Crystal	Space group	Method	Remark	Result
Zn4CdS2Te3	Cm	Stillinger-Weber (force field)	-	cell volume V 516.2 Å³; number of formula units Z 2
ZnAlSbSe	R3m	HSE06+D3	-	cell volume V (hexagonal axes) 303.1 Å³; number of atoms in the cell 12
Al5P4As	Cm	r2SCAN	-	unit cell volume 418.6 Å³; number of formula units Z 2; volume per atom 20.93 Å³
tetragonal CuCo4Y5	#123	PET-OMat-S (machine-learned potential)	-	unit cell volume (10 atoms) 192.0 Å³; volume per atom 19.20 Å³
monoclinic Nb2TaAsP2	#8	PBE	-	unit cell volume 396.2 Å³; number of formula units Z 4; volume per atom 16.51 Å³
RbKTlGa2	I4/mmm	r2SCAN	-	unit-cell volume 624.2 Å³; number of atoms in the cell 20
monoclinic Sn2MoHfSe8	#12	rev-vdW-DF2	-	unit cell volume 593.5 Å³; number of atoms in the cell 24; volume per atom 24.73 Å³
monoclinic In3Al5P2As2Sb4	#8	PET-OMat-S+D3(BJ) (machine-learned potential)	-	unit cell volume 864.0 Å³; number of formula units Z 2
elpasolite LuNaCs2Cl6	-	PBE	-	unit cell volume 1268 Å³; number of atoms in the cell 40
tetragonal Al2CuNiIr2Ti2	#115	PBEsol	-	cell volume 108.4 Å³; number of atoms in the cell 8; volume per atom 13.55 Å³
orthorhombic NiCoSi2	#31	GFN1-xTB (tight binding)	-	unit-cell volume 102.7 Å³; number of formula units Z 2
monoclinic GaPd6Ba2Ge	#12	r2SCAN	-	conventional cell volume (Z = 2) 436.4 Å³
monoclinic KZnN2H4F	#15	HSE06	-	volume of the conventional unit cell (Z = 4) 507.6 Å³; volume per atom 14.10 Å³
orthorhombic RbKAsOF5	#44	SevenNet-0+D3(BJ) (machine-learned potential)	-	unit cell volume 298.7 Å³; number of atoms in the cell 18
monoclinic CuPdSr2	#11	r²SCAN+rVV10	-	volume of the conventional unit cell 217.7 Å³; number of formula units Z 2
monoclinic CsC7Bi3	#7	r²SCAN+rVV10	-	volume of the conventional unit cell 940.7 Å³; number of formula units Z 4
rhombohedral GdRb3I6	#146	PBE	-	conventional cell volume (hexagonal axes, Z = 3) 1620 Å³
cubic TaZr3C4	#221	PBEsol	-	unit cell volume 97.56 Å³; number of formula units Z 1; volume per atom 12.20 Å³
tetragonal Cd3MgTe4	#121	LAK	-	unit cell volume 587.7 Å³; number of atoms in the cell 16
tetragonal OsCoCa2O6	#87	PBEsol	-	volume of the unit cell (20 atoms) 221.1 Å³
Ta3V2W	Cmmm	r2SCAN	-	cell volume V 193.6 Å³; number of formula units Z 2; volume per atom 16.13 Å³
tetragonal SnMgLa2O6	#123	PBEsol	-	conventional cell volume 126.4 Å³; number of atoms in the cell 10
hexagonal Al4HfC4	#186	r2SCAN	-	unit cell volume (Z = 2) 210.4 Å³; volume per atom 11.69 Å³
GaAl2N3	P63mc	HSE06	-	cell volume V 128.5 Å³; number of atoms in the cell 12
monoclinic C13H10CuN2O4	#4	r²SCAN+rVV10	-	cell volume V (Z = 2) 571.8 Å³
orthorhombic FeLi4N2	#71	r2SCAN	-	volume of the conventional unit cell 177.5 Å³; number of atoms in the cell 14
rock-salt SnS	-	PW91	-	unit cell volume 198.3 Å³; number of formula units Z 4; volume per atom 24.79 Å³
monoclinic AlLaSeS	#6	PET-OMat-S (machine-learned potential)	-	unit cell volume 187.7 Å³; number of formula units Z 2
SrIrO3	P63mc	rVV10	-	cell volume 144.0 Å³; number of atoms in the cell 10
MnFeCo4Ni4	Pmm2	HISS	doubtful: the cell isn't fully relaxed	unit cell volume (Z = 1) 124.5 Å³; volume per atom 12.45 Å³
rhombohedral Cr4Cu3S8	#160	r2SCAN	-	unit-cell volume (hexagonal axes) 765.9 Å³; number of atoms in the cell 45
Ag2AsO3F	C2/c	SevenNet-0 (machine-learned potential)	-	conventional cell volume 852.6 Å³; number of formula units Z 8